DFT results

Ba2MnNbO6 (space group C2/c) by r²SCAN+U → S_vib at 50 K 15 J/(mol K), S_vib at 100 K 58 J/(mol K), S_vib at 200 K 149 J/(mol K), S_vib at 298 K 224 J/(mol K), S_vib at 600 K 379 J/(mol K), S_vib at 1000 K 502 J/(mol K)
Ba2CrTaO6 (space group Fm-3m) by r²SCAN+U → S_vib at 50 K 13 J/(mol K), S_vib at 100 K 52 J/(mol K), S_vib at 200 K 139 J/(mol K), S_vib at 298 K 212 J/(mol K), S_vib at 600 K 366 J/(mol K), S_vib at 1000 K 488 J/(mol K)